DFT results

optB88-vdW run on orthorhombic K₂AuBr₂Cl₂ (space group Cmmm) finished: unit cell volume (Z = 2) = 429.7 Å³, volume per atom = 30.70 Å³
hybrid DFT (HSE06) run on La2Ge2S (space group R-3m) finished: unit cell volume (hexagonal axes, Z = 3) = 369.4 Å³
DFT (r2SCAN) run on orthorhombic AlPO₄ (space group Pnma) finished: unit cell volume = 421.2 Å³, number of formula units Z = 4
MACE-MPA-0 (machine-learned potential) run on Cs2PdI6 (space group Fm-3m) finished: unit cell volume = 1606 Å³, number of formula units Z = 4
DFT (r2SCAN) run on SrCaGe2O6 (space group Pmc21) finished: unit cell volume (20 atoms) = 215.0 Å³, volume per atom = 10.75 Å³
DFT (LDA) run on orthorhombic Ge₂SSeTe₂ (space group Imm2) finished: unit cell volume = 277.9 Å³, number of formula units Z = 2
DFT (r2SCAN) run on monoclinic WO3 (space group P21/c) finished: unit cell volume = 429.1 Å³, number of atoms in the cell = 32
r2SCAN+rVV10 run on monoclinic Ni₂TiTe₃ (space group P2₁/m) finished: unit cell volume = 270.7 Å³, number of atoms in the cell = 12
DFT (PBEsol) run on layered LiTiO₂ (space group R3̄m) finished: unit cell volume (hexagonal axes) = 106.3 Å³, number of formula units Z = 3
r2SCAN+U+rVV10 run on ilmenite-type CuVO₃ (space group R3̄) finished: unit cell volume (hexagonal axes) = 298.8 Å³, number of atoms in the cell = 30, volume per atom = 9.960 Å³
hybrid DFT (HSE06) run on type-a KCuF₃ finished: unit cell volume (Z = 4) = 276.8 Å³
PBEsol+D3(BJ) run on monoclinic AgCd₂InS₄ (space group Cm) finished: unit cell volume = 376.1 Å³, number of formula units Z = 2
SevenNet-0 (machine-learned potential) run on hexagonal Y₆NiPt₃Ag₆ (space group P6̄) finished: unit cell volume (16 atoms) = 352.0 Å³
hybrid DFT (HSE06) run on monoclinic LaLuSi₂B₂O₁₀ (space group Pc) finished: unit cell volume = 349.4 Å³, number of formula units Z = 2
DFT (PBEsol) run on CuAu-ordered Al₀.₅Ga₀.₅N (space group P4̄m2) finished: unit cell volume (4 atoms) = 43.66 Å³
DFT (r2SCAN) run on cubic GeP (space group Fm3̄m) finished: unit cell volume (8 atoms) = 136.4 Å³, volume per atom = 17.05 Å³